First-principles data

Calculations on InGaSbAs (space group P4/nmm) with GAM (remark: doubtful) yield a density of states within about 0.2 eV of the Fermi energy of 0.388 states/eV per atom.

With MS2, we obtain for Ca2PdAu (space group Fm-3m) a density of states within about 0.2 eV of the Fermi energy of 0.447 states/eV per atom and a mean magnitude of the group velocity on the Fermi surface of 7.176 10⁵ m/s.

With r2SCAN, we obtain for BaCoGa6 (space group P4/mmm) a density of states within about 0.2 eV of the Fermi energy of 0.454 states/eV per atom.

Calculations on InGeS (space group P4/nmm) (on the lattice of YGeS) with rev-vdW-DF2+U+SOC yield a density of states within about 0.2 eV of the Fermi energy of 0.365 states/eV per atom.